| Crystal | Theory | Shift in formation energy E_f on going from DFT to RPA [eV/atom] |
|---|---|---|
| WC-type CrC | derived from r2SCAN and from the RPA on formation and cohesion (on r2SCAN's orbitals) | -0.115 |